| compound | symmetry | theory | remark | mixing energy relative to Cu$_2$InGaTe$_4$ and Li$_2$InGaTe$_4$ in the I$\bar{4}$ structure [meV/atom] |
|---|---|---|---|---|
| LiCuInGaTe$_4$ | I$\bar{4}$ | WC | doubtful: it includes the strain energy of another functional's geometry | 9.423 |